According to CHGNet 0.3.0+D3(BJ) (machine-learned potential), ScAlN2 in R-3m has a unit cell volume (hexagonal axes) of 230.5 Å³ and a number of formula units Z of 6.
At the vdW-DF2 level, BaZnAuGa2 in Imm2 shows a unit cell volume (Z = 2) of 262.0 Å³.
At the r²SCAN+D3 level, GdPdBi in F-43m shows a unit-cell volume (12 atoms) of 298.9 Å³.
At the r²SCAN+U level, dinickel orthosilicate in Fd-3m shows a unit-cell volume (Z = 8) of 523.0 Å³ and a volume per atom of 9.340 Å³.
According to DFT (PBEsol), WRh2Al3 in P4/mmm has a cell volume V of 82.57 Å³ and a number of formula units Z of 1.
At the DFT (r2SCAN) level, NaAcFeH6 in P3m1 shows a unit cell volume (Z = 1) of 93.61 Å³.
According to DFT (r2SCAN), Sc3Ag2Zn3 in P-62m has a unit cell volume of 151.5 Å³, a number of formula units Z of 1 and a volume per atom of 18.94 Å³.
At the DFT (PBEsol) level, Ti4PAsSb2 in P2/m shows a unit cell volume of 146.2 Å³ and a number of atoms in the cell of 8.
According to DFT (PBE), La2MgGeO6 in R-3 has a unit-cell volume (hexagonal axes) of 362.4 Å³ and a number of formula units Z of 3.
According to DFT (PBE), PbSnSSe in R3m has a cell volume (hexagonal axes, Z = 3) of 331.2 Å³.
At the DFT (r2SCAN) level, Sr2Ag4ZnAl3 in P-4m2 shows a unit cell volume of 220.0 Å³ and a number of atoms in the cell of 10.
According to r²SCAN+U, BiMg2MnO6 in R3 has a unit cell volume (hexagonal axes, Z = 3) of 331.2 Å³.
According to DFT (PBEsol), NaLi2Br3 in Cmc21 has a cell volume V of 653.8 Å³, a number of atoms in the cell of 24 and a volume per atom of 27.24 Å³.
According to r²SCAN+rVV10, PbBiO2Br in P4/mmm has a conventional cell volume (Z = 2) of 202.0 Å³.
At the SG4 level, HgScAu in Cmcm shows a cell volume V of 231.3 Å³ and a number of formula units Z of 4.
At the MS1 level, Si3GeO8 in Pmmm shows a cell volume of 98.71 Å³, a number of formula units Z of 1 and a volume per atom of 8.226 Å³.
At the PET-OMAD-S (machine-learned potential) level, Sc3Sb2 in R-3m shows a conventional cell volume (hexagonal axes) of 741.1 Å³, a number of formula units Z of 6 and a volume per atom of 24.70 Å³.
At the DFT (r2SCAN) level, Mg2TiCu in I4/mmm shows a volume of the conventional unit cell of 279.8 Å³ and a number of atoms in the cell of 16.
According to DFT (r2SCAN), Ni2Zn in P2/m has a unit cell volume (Z = 2) of 67.14 Å³ and a volume per atom of 11.19 Å³.
At the DFT (PBE) level, TiAlNb5Ru7 in Amm2 shows a conventional cell volume (Z = 2) of 433.3 Å³.
According to PET-OMAD-S+D3(BJ) (machine-learned potential), CuNbO3 in C2/m has a unit-cell volume (40 atoms) of 509.8 Å³.
At the PET-OMat-S (machine-learned potential) level, HfTiSi4 in F222 shows a cell volume of 366.4 Å³, a number of atoms in the cell of 24 and a volume per atom of 15.27 Å³.
At the r²SCAN+rVV10 level, AcHI2 in R3m shows a unit cell volume (hexagonal axes) of 391.4 Å³ and a number of atoms in the cell of 12.
According to DFT (r2SCAN), Sc4PdAu2Zn in R-3m has a unit cell volume (hexagonal axes, 24 atoms) of 451.2 Å³ and a volume per atom of 18.80 Å³.
According to DFT (r2SCAN), YMg3Pt4Sb4 in P-43m has a cell volume (Z = 1) of 259.4 Å³ and a volume per atom of 21.62 Å³.
At the DFT (PBE) level, potassium trichlorocadmate in Pnma shows a unit cell volume of 542.1 Å³ and a number of atoms in the cell of 20.
According to DFT (r2SCAN), SrPdZn2 in R3m has a cell volume (hexagonal axes, Z = 3) of 270.4 Å³.
At the MACE-MPA-0 (machine-learned potential) level, Fe4Co3 in R-3m shows a volume of the unit cell (hexagonal axes, 21 atoms) of 246.5 Å³.
At the r²SCAN+U level, CaMnTeO6 in P-31c shows a volume of the unit cell of 223.4 Å³ and a number of atoms in the cell of 18.
At the B3LYP level, TiRh in P4/mmm shows a unit cell volume of 30.22 Å³, a number of formula units Z of 1 and a volume per atom of 15.11 Å³.
According to r²SCAN+rVV10, cupric selenide in Cmcm has a volume of the unit cell of 463.9 Å³ and a number of atoms in the cell of 24.
According to SevenNet-l3i5 (machine-learned potential), Mn3FeF8 in P2/m has a unit-cell volume of 162.4 Å³ and a number of atoms in the cell of 12.